CaAg2Ge (P4/nmm, No. 129) was studied in DFT-r2SCAN, where its states at the Fermi level equals 0.065 per eV per atom.
CeAuSb (P63/mmc) was studied in r2SCAN+rVV10, where its states at the Fermi level equals 0.049 per eV per atom.
Within DFT-r2SCAN, NiPdZnIn (F-43m, No. 216) is found to have a states at the Fermi level of 0.43 per eV per atom.
Within DFT-r2SCAN, Y5Mg5Fe4Al12Si6 (P4/mmm, No. 123) is found to have a states at the Fermi level of 0.33 per eV per atom.